rhombohedral Zn<sub>6</sub>InGa<sub>12</sub> (#166)
functional: r2SCAN
C<sub>abs</sub>/V of a small sphere in water (400–700 nm): 4.3 μm²/μm³
C<sub>abs</sub>/V of a small sphere in water (700–1350 nm): 0.99 μm²/μm³